DFT results

formula & space group & theory & result \\
\hline
alpha-diniobium carbide & Pnma, #62 & PET-OMATPES (a learned potential that was trained on r2SCAN), at its own relaxed structure and not DFT's & unit cell volume (12 atoms) 171.0 Å³ \\
La$_2$Mo$_2$C$_3$ (lanthanum molybdenum carbide) & C2/m, #12 & PBEsol & unit cell volume 224.0 Å³; number of atoms in the cell 14; volume per atom 16.00 Å³ \\